Simulation summary

rhombohedral KRuBi2O6 (R3) by PBEsol => cell volume V (hexagonal axes) 450.4 Å³, number of formula units Z 3
monoclinic LaGeSe3 (P21/c) by r²SCAN+rVV10 => volume of the unit cell 531.4 Å³, number of formula units Z 4, volume per atom 26.57 Å³